Calculations on tetragonal ThCuAsO (No. 129) with DFT (r2SCAN) yield an energy of formation of -2.1 eV/atom.
With DFT (r2SCAN), we obtain for InSnTe3 (R3m) an energy of formation of -0.3 eV/atom.